In2USnBr8 [P-1] by r2SCAN+U => Sn 5s PDOS per atom integrated over occupied states 2.0, occupied Sn 5s band centre relative to the VBM -5.23 eV, Sn 5p PDOS per atom integrated over occupied states 1.4, Br 4p PDOS per atom integrated over occupied states 5.3, occupied Br 4p band centre relative to the VBM -2.48 eV
YPtGe2 [Immm] by DFT (r2SCAN) => Ge 4p PDOS per atom integrated over occupied states 2.9, normalized first moment of the occupied Ge 4p projected density of states about E_F -3.77 eV
KV3O6(SeO3)2 [P6_3] by DFT (r2SCAN) => O 2p PDOS per atom integrated over occupied states 4.8, occupied O 2p band centre relative to the VBM -2.47 eV
C11b FeAl2 by DFT (r2SCAN) => Fe 3d PDOS per atom integrated over occupied states 7.1, normalized first moment of the occupied Fe 3d projected density of states about E_F -1.85 eV, Al 3p PDOS per atom integrated over occupied states 2.3, normalized first moment of the occupied Al 3p projected density of states about E_F -4.29 eV
Tl4AtBr3 [Cmmm] by r2SCAN+rVV10 => Tl 6s PDOS per atom integrated over occupied states 2.0, occupied Tl 6s band centre relative to the VBM -4.25 eV, Tl 6p PDOS per atom integrated over occupied states 0.9, At 6p PDOS per atom integrated over occupied states 5.1, occupied At 6p band centre relative to the VBM -1.59 eV, Br 4p PDOS per atom integrated over occupied states 5.4
Y5PdAl4 [P4/mmm] by DFT (r2SCAN) => Y 4d PDOS per atom integrated over occupied states 2.2, normalized first moment of the occupied Y 4d projected density of states about E_F -2.18 eV, Pd 4d PDOS per atom integrated over occupied states 9.3, normalized first moment of the occupied Pd 4d projected density of states about E_F -3.38 eV, Al 3p PDOS per atom integrated over occupied states 2.2, normalized first moment of the occupied Al 3p projected density of states about E_F -2.24 eV
CoVTe4 [P2/m] by r2SCAN+rVV10 => Te 5p PDOS per atom integrated over occupied states 4.2, normalized first moment of the occupied Te 5p projected density of states about E_F -2.97 eV
ZnPt2AuO6 [Cmmm] by DFT (r2SCAN) => O 2p PDOS per atom integrated over occupied states 4.9, normalized first moment of the occupied O 2p projected density of states about E_F -5.70 eV